Simulation summary

We ran DFT (r2SCAN) on YScCuZn (F-43m) and found that its 4d-projected local density of states at the Fermi level per eV per yttrium atom is 0.94, its 3d-projected local density of states at the Fermi level per eV per scandium atom is 0.88, its 3d-projected local density of states at the Fermi level per eV per copper atom is 0.14 and its 3d-projected local density of states at the Fermi level per eV per zinc atom is 0.012. We ran r2SCAN+rVV10 on TlCr2Se4 (P2/m) and found that its 6s-projected local density of states at the Fermi level per eV per thallium atom is 0.10, its 6p-projected local density of states at the Fermi level per eV per thallium atom is 0.032, its 3d-projected local density of states at the Fermi level per eV per chromium atom is 0.25 and its 4p-projected local density of states at the Fermi level per eV per selenium atom is 0.38. When Ti4AgZn5 (P4/mmm) is calculated with DFT (r2SCAN), the 3d-projected local density of states at the Fermi level per eV per titanium atom is 0.78, the 4d-projected local density of states at the Fermi level per eV per silver atom is 0.033 and the 3d-projected local density of states at the Fermi level per eV per zinc atom is 0.013. When Y2ZnAl2 (C2/m) is calculated with DFT (r2SCAN), the 4d-projected local density of states at the Fermi level per eV per yttrium atom is 0.70, the 3d-projected local density of states at the Fermi level per eV per zinc atom is 0.012 and the 3p-projected local density of states at the Fermi level per eV per aluminum atom is 0.25. When Ba2MnScSe5 (Cmc21) is calculated with r2SCAN+rVV10, the 5d-projected local density of states at the Fermi level per eV per barium atom is 0.037, the 3d-projected local density of states at the Fermi level per eV per manganese atom is 0.46, the 3d-projected local density of states at the Fermi level per eV per scandium atom is 0.044 and the 4p-projected local density of states at the Fermi level per eV per selenium atom is 0.36. When Ga3Al4 (Immm) is calculated with DFT (r2SCAN), the 4s-projected local density of states at the Fermi level per eV per gallium atom is 0.12, the 4p-projected local density of states at the Fermi level per eV per gallium atom is 0.24 and the 3p-projected local density of states at the Fermi level per eV per aluminum atom is 0.22. When YbFeRhGe2 (I-4m2) is calculated with DFT (r2SCAN), the 5d-projected local density of states at the Fermi level per eV per ytterbium atom is 0.21, the 4f-projected local density of states at the Fermi level per eV per ytterbium atom is 1.13, the 3d-projected local density of states at the Fermi level per eV per iron atom is 0.68, the 4d-projected local density of states at the Fermi level per eV per rhodium atom is 0.36, the 4s-projected local density of states at the Fermi level per eV per germanium atom is 0.017 and the 4p-projected local density of states at the Fermi level per eV per germanium atom is 0.15. We ran DFT (r2SCAN) on Mg4HfAu5 (P4/mmm) and found that its 5d-projected local density of states at the Fermi level per eV per hafnium atom is 1.00 and its 5d-projected local density of states at the Fermi level per eV per gold atom is 0.063. We ran DFT (r2SCAN) on Y2Re3Si5 (P4/mnc) and found that its 4d-projected local density of states at the Fermi level per eV per yttrium atom is 0.35, its 5d-projected local density of states at the Fermi level per eV per rhenium atom is 0.61 and its 3p-projected local density of states at the Fermi level per eV per silicon atom is 0.12. We ran r2SCAN+rVV10 on BaPdScSe3 (Pnma) and found that its 5d-projected local density of states at the Fermi level per eV per barium atom is 0.078, its 4d-projected local density of states at the Fermi level per eV per palladium atom is 0.71, its 3d-projected local density of states at the Fermi level per eV per scandium atom is 0.11 and its 4p-projected local density of states at the Fermi level per eV per selenium atom is 0.27. We ran DFT (r2SCAN) on Pd5Sb (Cmmm) and found that its 4d-projected local density of states at the Fermi level per eV per palladium atom is 0.46, its 5s-projected local density of states at the Fermi level per eV per antimony atom is 0.12 and its 5p-projected local density of states at the Fermi level per eV per antimony atom is 0.36. When Ta5Cr4Mn (P4/mmm) is calculated with DFT (r2SCAN), the 5d-projected local density of states at the Fermi level per eV per tantalum atom is 0.34, the 3d-projected local density of states at the Fermi level per eV per chromium atom is 0.81 and the 3d-projected local density of states at the Fermi level per eV per manganese atom is 0.39. When Rb2Po5 (C2/m) is calculated with r2SCAN+rVV10, the 6p-projected local density of states at the Fermi level per eV per polonium atom is 0.082. We ran DFT (r2SCAN) on MgFe4Al8 (I4/mmm) and found that its 3d-projected local density of states at the Fermi level per eV per iron atom is 0.78 and its 3p-projected local density of states at the Fermi level per eV per aluminum atom is 0.21. When Cr2AsN (Pmmn) is calculated with DFT (r2SCAN), the 3d-projected local density of states at the Fermi level per eV per chromium atom is 0.24, the 4s-projected local density of states at the Fermi level per eV per arsenic atom is 0.005, the 4p-projected local density of states at the Fermi level per eV per arsenic atom is 0.057 and the 2p-projected local density of states at the Fermi level per eV per nitrogen atom is 0.032. We ran DFT (r2SCAN) on NiGeP3 (Cc) and found that its 3d-projected local density of states at the Fermi level per eV per nickel atom is 0.53, its 4s-projected local density of states at the Fermi level per eV per germanium atom is 0.11, its 4p-projected local density of states at the Fermi level per eV per germanium atom is 0.20 and its 3p-projected local density of states at the Fermi level per eV per phosphorus atom is 0.16. We ran DFT (r2SCAN) on BaCuPu2N4 (Cmcm) and found that its 5d-projected local density of states at the Fermi level per eV per barium atom is 0.039, its 3d-projected local density of states at the Fermi level per eV per copper atom is 0.038, its 6d-projected local density of states at the Fermi level per eV per plutonium atom is 0.028, its 5f-projected local density of states at the Fermi level per eV per plutonium atom is 0.54 and its 2p-projected local density of states at the Fermi level per eV per nitrogen atom is 0.054. When YScAu4 (P4/mmm) is calculated with DFT (r2SCAN), the 4d-projected local density of states at the Fermi level per eV per yttrium atom is 0.50, the 3d-projected local density of states at the Fermi level per eV per scandium atom is 0.56 and the 5d-projected local density of states at the Fermi level per eV per gold atom is 0.029. When LaNiRhSnSb (P4/nmm) is calculated with DFT (r2SCAN), the 5d-projected local density of states at the Fermi level per eV per lanthanum atom is 0.86, the 4f-projected local density of states at the Fermi level per eV per lanthanum atom is 0.11, the 3d-projected local density of states at the Fermi level per eV per nickel atom is 0.70, the 4d-projected local density of states at the Fermi level per eV per rhodium atom is 0.74, the 5s-projected local density of states at the Fermi level per eV per tin atom is 0.040 and the 5p-projected local density of states at the Fermi level per eV per tin atom is 0.47. When ScMgCo4 (F-43m) is calculated with DFT (r2SCAN), the 3d-projected local density of states at the Fermi level per eV per scandium atom is 0.46 and the 3d-projected local density of states at the Fermi level per eV per cobalt atom is 1.23. When Chevrel-phase Mo3Se4 is calculated with DFT (r2SCAN), the 4d-projected local density of states at the Fermi level per eV per molybdenum atom is 0.75 and the 4p-projected local density of states at the Fermi level per eV per selenium atom is 0.28. We ran DFT (r2SCAN) on LaNi2P4 (I4/mmm) and found that its 5d-projected local density of states at the Fermi level per eV per lanthanum atom is 0.17, its 4f-projected local density of states at the Fermi level per eV per lanthanum atom is 0.14, its 3d-projected local density of states at the Fermi level per eV per nickel atom is 0.31 and its 3p-projected local density of states at the Fermi level per eV per phosphorus atom is 0.15. We ran DFT (r2SCAN) on Mn3Fe (Pmm2) and found that its 3d-projected local density of states at the Fermi level per eV per manganese atom is 0.47 and its 3d-projected local density of states at the Fermi level per eV per iron atom is 0.48. We ran DFT (r2SCAN) on MoPd12Ga3 (P4/mmm) and found that its 4d-projected local density of states at the Fermi level per eV per molybdenum atom is 1.44, its 4d-projected local density of states at the Fermi level per eV per palladium atom is 0.52, its 4s-projected local density of states at the Fermi level per eV per gallium atom is 0.13 and its 4p-projected local density of states at the Fermi level per eV per gallium atom is 0.14. When LaZnSn (P6_3/mmc) is calculated with DFT (r2SCAN), the 5d-projected local density of states at the Fermi level per eV per lanthanum atom is 0.30, the 4f-projected local density of states at the Fermi level per eV per lanthanum atom is 0.025, the 3d-projected local density of states at the Fermi level per eV per zinc atom is 0.004, the 5s-projected local density of states at the Fermi level per eV per tin atom is 0.003 and the 5p-projected local density of states at the Fermi level per eV per tin atom is 0.057. We ran DFT (r2SCAN) on Zr4GaC3 (P6_3/mmc) and found that its 4d-projected local density of states at the Fermi level per eV per zirconium atom is 0.26, its 4s-projected local density of states at the Fermi level per eV per gallium atom is 0.022, its 4p-projected local density of states at the Fermi level per eV per gallium atom is 0.19 and its 2p-projected local density of states at the Fermi level per eV per carbon atom is 0.037. When CaBe2Ge2-type HoIr2Si2 is calculated with DFT (r2SCAN), the 5d-projected local density of states at the Fermi level per eV per holmium atom is 0.61, the 5d-projected local density of states at the Fermi level per eV per iridium atom is 0.34 and the 3p-projected local density of states at the Fermi level per eV per silicon atom is 0.30. When Pd3PtZn6 (P2_1/m) is calculated with DFT (r2SCAN), the 4d-projected local density of states at the Fermi level per eV per palladium atom is 0.17, the 5d-projected local density of states at the Fermi level per eV per platinum atom is 0.24 and the 3d-projected local density of states at the Fermi level per eV per zinc atom is 0.007. We ran DFT (r2SCAN) on La3Ga2 (P4/mbm) and found that its 5d-projected local density of states at the Fermi level per eV per lanthanum atom is 0.95, its 4f-projected local density of states at the Fermi level per eV per lanthanum atom is 0.092, its 4s-projected local density of states at the Fermi level per eV per gallium atom is 0.016 and its 4p-projected local density of states at the Fermi level per eV per gallium atom is 0.57. When HfZrCo (Fddd) is calculated with DFT (r2SCAN), the 5d-projected local density of states at the Fermi level per eV per hafnium atom is 0.93, the 4d-projected local density of states at the Fermi level per eV per zirconium atom is 1.07 and the 3d-projected local density of states at the Fermi level per eV per cobalt atom is 0.54. We ran r2SCAN+rVV10 on MnHf3Te8 (R-3m) and found that its 3d-projected local density of states at the Fermi level per eV per manganese atom is 0.33, its 5d-projected local density of states at the Fermi level per eV per hafnium atom is 0.17, its 5s-projected local density of states at the Fermi level per eV per tellurium atom is 0.004 and its 5p-projected local density of states at the Fermi level per eV per tellurium atom is 0.32. When Ba7La (Fm-3m) is calculated with DFT (r2SCAN), the 5d-projected local density of states at the Fermi level per eV per barium atom is 0.70, the 5d-projected local density of states at the Fermi level per eV per lanthanum atom is 1.83 and the 4f-projected local density of states at the Fermi level per eV per lanthanum atom is 0.044.